First-principles data

## trigonal Bi₃Ag₃NiSc in P3m1, No. 156
r2SCAN+rVV10 results
total magnetic moment: 0.00 μB/formula unit

## cubic WVBa₂O₆ in Fm3̄m, No. 225
r2SCAN+rVV10 results
net moment per formula unit: 0.00 μB

## monoclinic V₁₂Ag₁₁LiF₇₂ in C2/m, No. 12
r²SCAN results
magnetic moment: 0.00 μB/formula unit

## orthorhombic MgCa₃O₄ in Cmmm, No. 65
r²SCAN results
magnetic moment: 0.00 μB/formula unit

## orthorhombic Co₂FeMnSi₂ in Pmc2₁, No. 26
GGA-PBEsol results
remark: another spin order may be lower
magnetic moment: 5.42 μB/formula unit

## cubic TaCs₂I₆ in Fm3̄m, No. 225
r2SCAN+rVV10 results
total spin moment: 1.00 μB/formula unit

## In5As3Se3 in Cm
r²SCAN results
magnetic moment: 0.00 μB per formula unit

## NaLi2AlH6 in P21/c
r²SCAN results
magnetic moment: 0.00 μB per formula unit

## LuMg2TaO6 in Cm
HSE06 results
net moment: 0.00 μB/formula unit

## triclinic FeO in P1̄, No. 2
r2SCAN+U results
total magnetic moment: 0.00 μB per formula unit

## Zn2CrO4 in P4122
r²SCAN results
total spin moment per formula unit: 2.00 μB

## hexagonal GaMnHfC in P6̄m2, No. 187
GGA-PBEsol results
remark: another spin order may be lower
total magnetic moment: 1.26 μB per formula unit

## Sr2Mg14Ga3 in R-3m
GGA-PBEsol results
total spin moment: 0.00 μB/formula unit

## orthorhombic CrTl₂FCl₃ in Immm, No. 71
HSE06 results
remark: another spin order may be lower
total magnetic moment per formula unit: 4.00 Bohr magnetons

## tetragonal CrCu₂F₆ in P4₂/mnm, No. 136
r²SCAN results
remark: another spin order may be lower
net moment per formula unit: 3.29 μB

## monoclinic Fe₆Mn in C2/m, No. 12
N12 results
remark: not the ground state
magnetic moment: 3.71 μB/formula unit

## orthorhombic OsK₂O₃ in Immm, No. 71
r2SCAN+rVV10 results
magnetic moment: 0.00 μB/formula unit

## MgNiIr in Imma
r²SCAN results
remark: the magnetic order is undecided
net magnetic moment: 0.1 μB per formula unit

## monoclinic ZnNaPO₄ in P2₁/c, No. 14
r²SCAN results
net moment: 0.00 μB/formula unit

## hexagonal NbInS₂ in P6̄m2, No. 187
GGA-PBE results
total spin moment: 0.00 μB per formula unit

## tetragonal MnNa₄O₄ in P4̄2₁c, No. 114
r2SCAN+U results
magnetic moment: 0.00 μB/formula unit

## Fe2Al2Si3 in P1
r²SCAN results
total spin moment per formula unit: 0.00 μB

## monoclinic VTaO₄ in P2₁/c, No. 14
RPBE results
remark: other calculations of this phase find no net moment
total magnetic moment per formula unit: 2.00 Bohr magnetons

## monoclinic TiNa₂F₅ in P2₁/c, No. 14
r²SCAN results
remark: the magnetic order is undecided
magnetic moment per formula unit: 1.00 μB